First-principles data

formula, symmetry, case, theory, remark, result
ZnNi2O4, I41/a, -, r²SCAN+U, -, total magnetic moment per atom 0.29 μ_B/atom
GaY8Ge3Se4, "R-3m, No. 166", -, r²SCAN+rVV10, -, "ħω_p (intraband, unscreened) 2.04 eV; minimum principal-axis bare plasma energy ħω_p,min 1.48 eV; lowest plasmon energy ħω_pl 15.64 eV; αs (opaque sample) 59 %; light transmittance τv of a 10 nm layer 45 %; width of the hyperbolic region 0.00 eV"
VMgGe, "P4/nmm, No. 129", under an applied pressure of 6 GPa, DFT-PBEsol, -, cell volume per atom 15.5 Å³ per atom
Pt4PdMg5, "P4/mmm, No. 123", -, DFT (r2SCAN), -, main component Vzz of the EFG tensor at Pd 6.54 ×10²¹ V/m²; EFG asymmetry (Pd) 0.00; Pd quadrupolar coupling magnitude 104 MHz; highest-frequency Pd NQR line 31.3 MHz
CuScCsF6, "P312, No. 149", -, DFT (r2SCAN), -, N(E) within ~0.2 eV of EF 0.616 states/eV per atom; spin polarisation of the electronic states near the Fermi level -100 %; largest local spin magnetic moment μ_spin 0.781 μ_B
Sc2LiI6, "P-1, No. 2", -, hybrid DFT (HSE06), -, calculated band gap 1.08 eV
Zr2BaO5, "C2/m, No. 12", -, DFT (r2SCAN), -, Ba 5p PDOS per atom integrated over occupied states 5.9; normalized first moment of the occupied Ba 5p projected density of states about the VBM -10.63 eV; Zr 4d PDOS per atom integrated over occupied states 1.8; normalized first moment of the occupied Zr 4d projected density of states about the VBM -3.09 eV; O 2p PDOS per atom integrated over occupied states 5.0; normalized first moment of the occupied O 2p projected density of states about the VBM -2.11 eV
Ag3Pd2La, "P6/mmm, No. 191", -, DFT (r2SCAN), -, first-neighbor distance r(Ag–Ag) 2.73 Å; distance between the nearest palladium and silver atoms 2.80 Å; distance between the nearest lanthanum and palladium atoms 3.15 Å
AlSrB2O6, "R-3, No. 148", under an applied pressure of 2 GPa, DFT (LDA), -, N(E) within ~0.2 eV of EF 0.853 states/eV per atom
Zn2MgLa, "Amm2, No. 38", -, DFT (r2SCAN), -, ΔHf -0.22 eV per atom
SrSnO3(001) deposited on InP(110), -, -, r²SCAN+rVV10, -, work of separation (WoS) 1.57 J/m²; shortest film–substrate distance 1.61 Å; interface dipole (ID) -0.309 eV
C20H20Cl2MnN4O2, "P-1, No. 2", -, r²SCAN+rVV10, -, Néel temperature 0.88 K; magnetic transition temperature (MFA) 4.1 K; Curie-Weiss temperature θCW -4.1 K; magnon bandwidth 0.42 meV; maximum magnon velocity v_max 0.41 km/s
Al5Si, Cmmm, -, AM05, -, N(E) within ~0.2 eV of EF 0.407 states/eV per atom
Sc3AlO6, Cmc21, at 600 K, DFT (r2SCAN), -, Λ_median of heat-carrying phonons 6.6 nm; median velocity of the phonons responsible for heat conduction 4.1 km/s; median lifetime of the phonons responsible for heat conduction 1.4 ps
triclinic CaGe2O5, -, "(100) biaxial strain, ε = +2%", hybrid DFT (HSE06), -, lowest optical phonon frequency at Γ (imaginary shown as negative) 88.59 cm-1
SrCo4Sb12, Im-3, -, DFT (r2SCAN), -, cell volume per atom 22.8 Å³ per atom
PtSr2O3, "Ama2, No. 40", -, hybrid DFT (HSE06), -, calculated minimum vertical gap between the valence and conduction bands 3.29 eV; calculated electronic band gap Eg with SOC included 2.45 eV
Hf2UNa2Se6, "C2/m, No. 12", -, r²SCAN+rVV10, -, density of states at the Fermi energy including spin-orbit interaction 0.34 per eV per atom
MnNaCs2H6, "P-3m1, No. 164", "(11-20)-oriented surface, 6.2 Å thick film", MS0, -, largest local spin magnetic moment μ_spin 1.956 μ_B
Sc2S2O6ClF, "Pm, No. 6", using the Sc2Se2O6ClF cell parameters, HSEsol, -, calculated direct band gap 5.224 eV
WV3, "Fm-3m, No. 225", -, DFT (r2SCAN), -, V 3d PDOS per atom integrated over occupied states 3.9; occupied V 3d band center relative to the Fermi level -1.52 eV; W 5d PDOS per atom integrated over occupied states 5.2; occupied W 5d band center relative to the Fermi level -2.17 eV
Ti4Ni3Pd2, C2/m, -, DFT (r2SCAN), -, density of states at the Fermi energy 0.77 per eV per atom
BN, F-43m, Mg on B's site next to Mg on B's site, hybrid DFT (HSE06), -, Eb for (Mg(B)-Mg(B))⁰ from Mg(B)⁰ + Mg(B)⁰ (energy released on pairing) 0.42 eV; Eb for (Mg(B)-Mg(B))¹⁻ from Mg(B)¹⁻ + Mg(B)⁰ (energy released on pairing) 0.46 eV; Eb for (Mg(B)-Mg(B))²⁻ from Mg(B)¹⁻ + Mg(B)¹⁻ (energy released on pairing) -0.82 eV
Cd2GeS4, "I-42m, No. 121", -, hybrid DFT (HSE06), -, calculated band gap 3.11 eV
Au3Ca2Ge, "Pmm2, No. 25", -, DFT (r2SCAN), -, imaginary part of the dielectric constant due to interband transitions at 3 eV 7.2; imaginary part of the dielectric constant due to interband transitions at 5 eV 5.5
GeH3Cl (chlorogermane), "Cmc21, No. 36", under an applied pressure of 4.5 GPa, rev-vdW-DF2, -, cell volume per atom 12.6 Å³ per atom
Ba2HCl2F, "P4/nmm, No. 129", -, r²SCAN shifted to the HSE06 gap, -, refractive index perpendicular to the c axis at 589 nm 1.79; index of refraction for c-polarized light (589 nm) 1.78
GaAuSe2, "I-42d, No. 122", -, vdW-DF3-opt2, -, cell volume per atom 24.9 Å³ per atom
V2Ga4O9, "C2/c, No. 15", -, r²SCAN+U, the magnetic order is undecided, largest atomic magnetic moment 1.51 μ_B; magnetization 0.32 T; energy by which FM order is favored over the best competing order -1 meV per magnetic atom
C14H9Cu2N5S2, P-1, -, r²SCAN+rVV10, -, ΔHf 0.03 eV per atom
ordered NaLiSe0.5Te0.5, "P4mm, No. 99", -, hybrid DFT (HSE06), -, density ρ 3.295 g cm⁻³; avg. NN distance rNN 2.779 Å; cell parameter a 4.360 Å; lattice parameter c 7.064 Å; mean radius of the first coordination shell around the sodium site 3.351 Å
BiAgK2, "Cmcm, No. 63", -, r²SCAN+rVV10, -, elastic constant C44 18.0 GPa; elastic constant C55 7.7 GPa; elastic constant C66 4.1 GPa